{"formula": "Sc3Cu4Si4", "sg": "Immm", "xc": "r2SCAN meta-GGA", "electron-phonon interaction constant λ_el-ph": 0.14, "share of the total EPC constant due to the three lowest-frequency phonon branches [%]": 16, "T_c [K]": 0.00, "T_c^aniso [K]": 0.00, "electronic heat capacity coefficient renormalised by electron-phonon coupling [mJ/(K² mol of formula units)]": 5.8, "density of states at the Fermi level for both spins [per eV per atom]": 0.20}
{"formula": "tetragonal La2Pd2In", "sg": "No. 127", "xc": "r2SCAN meta-GGA", "electron-phonon interaction constant λ_el-ph": 0.59, "share of the total EPC constant due to the three lowest-frequency phonon branches [%]": 19, "T_c [K]": 1.4, "T_c^aniso [K]": 1.5, "T_c^McMillan [K]": 1.6, "Allen–Dynes T_c [K]": 1.6}
{"formula": "hexagonal CaGaSn", "sg": "No. 194", "xc": "r2SCAN meta-GGA", "electron-phonon interaction constant λ_el-ph": 0.10, "share of the total EPC constant due to the three lowest-frequency phonon branches [%]": 30, "T_c [K]": 0.00, "T_c^aniso [K]": 0.00, "electronic heat capacity coefficient renormalised by electron-phonon coupling [mJ/(K² mol of formula units)]": 0.70, "density of states at the Fermi level for both spins [per eV per atom]": 0.09}